First-principles data

Within r²SCAN+U+rVV10, TlIn2CrCl6 (space group P21/c) is found to have a hull distance of 41 meV per atom, a mass density of 4.34 g/cm³ and a ΔH$_{f}$ (incl. SOC) of -1.154 eV/atom.
Within r²SCAN+rVV10, C9H10BrIO (space group P-1) is found to have an electric field gradient V$_{zz}$ at O of -17.0 ×10²¹ V/m², a (V$_{xx}$ − V$_{yy}$)/V$_{zz}$ at the O site of 0.80, a magnitude of the O quadrupole coupling constant of 10.5 MHz, a highest nuclear quadrupole resonance frequency of oxygen of 2.87 MHz, an electric field gradient V$_{zz}$ at I of -137 ×10²¹ V/m² and a (V$_{xx}$ − V$_{yy}$)/V$_{zz}$ at the I site of 0.63.
The (111) surface of AgAu2Ge2Si3P6 (space group I-42m) was studied in r2SCAN (remark: may be polar), where its surface energy σ equals 1.0 J m⁻².
Within r2SCAN, NaLa2RuO6 (space group P21/c) is found to have an effective mass of electrons along the crystallographic b axis of 2.1 m0, an electron mass 13° off the a-axis of 6.6 m0 and a m$_{e}$* at 13° from the ab-plane normal of 17 m0.